With r2SCAN, we obtain for LaNi3CuAl (P-6m2) a DOS(EF) of 0.45 per eV per atom.
Calculations on Nb2Mn (I4/mmm) with r2SCAN yield a bulk elastic modulus of 209 GPa.
Calculations on WO3 (P-421m) (-2.25% (100) biaxial strain) with r2SCAN yield a lowest ω_opt(Γ) (< 0 if imaginary) of 59.39 cm-1.
With r2SCAN+rVV10, we obtain for Sr2GaS3 (C2/m) a shear modulus μ of 25 GPa and a Young's modulus of 63 GPa.